{"formula": "Ba2Au4Ga3Al", "sg": "P-4m2", "xc": "DFT-r2SCAN", "average QTAIM atomic volume of Ba [Å³]": 25.4, "average QTAIM atomic volume of Au [Å³]": 28.4, "average QTAIM atomic volume of Ga [Å³]": 17.3, "average QTAIM atomic volume of Al [Å³]": 11.5}
{"formula": "LiTbP4O12", "sg": "C2/c", "xc": "DFT-r2SCAN", "average QTAIM atomic volume of Li [Å³]": 3.1, "average QTAIM atomic volume of Tb [Å³]": 13.6, "average QTAIM atomic volume of P [Å³]": 2.8, "average QTAIM atomic volume of O [Å³]": 15.9}
{"formula": "Sc2PdIn", "sg": "P4/mmm", "xc": "DFT-r2SCAN", "average QTAIM atomic volume of Sc [Å³]": 12.0, "average QTAIM atomic volume of Pd [Å³]": 26.3, "average QTAIM atomic volume of In [Å³]": 30.5}
{"formula": "CuTiTe2", "sg": "P21/m", "xc": "DFT-r2SCAN", "average QTAIM atomic volume of Cu [Å³]": 14.8, "average QTAIM atomic volume of Ti [Å³]": 11.8, "average QTAIM atomic volume of Te [Å³]": 33.7}
{"formula": "VNi₂P₃", "sg": "Pmc2₁", "xc": "DFT-r2SCAN", "average QTAIM atomic volume of V [Å³]": 8.9, "average QTAIM atomic volume of Ni [Å³]": 10.1, "average QTAIM atomic volume of P [Å³]": 14.7}
{"formula": "NdPtSn", "sg": "P-62m", "xc": "DFT-r2SCAN", "average QTAIM atomic volume of Nd [Å³]": 19.4, "average QTAIM atomic volume of Pt [Å³]": 26.6, "average QTAIM atomic volume of Sn [Å³]": 23.0}
{"formula": "Cu6Zn5", "sg": "Immm", "xc": "DFT-r2SCAN", "average QTAIM atomic volume of Cu [Å³]": 13.0, "average QTAIM atomic volume of Zn [Å³]": 12.5}
{"formula": "GdThAu2", "sg": "Pmn21", "xc": "DFT-r2SCAN", "average QTAIM atomic volume of Gd [Å³]": 18.8, "average QTAIM atomic volume of Th [Å³]": 24.4, "average QTAIM atomic volume of Au [Å³]": 29.2}